DFT-HSE06 run on KCuZrSe3 in Cmcm finished: net magnetization = 0.00 μ_B/atom